Q: What does DFT-r2SCAN give for MgRhGa (I4mm)?
A: The energy above the hull (EAH) is 67 meV per atom, the cohesion energy is 3.87 eV per atom, the density of states at the Fermi level is 0.41 per eV per atom, the unenhanced Sommerfeld coefficient γ is 2.91 mJ/(mol K²) and the mass density is 7.13 g/cc.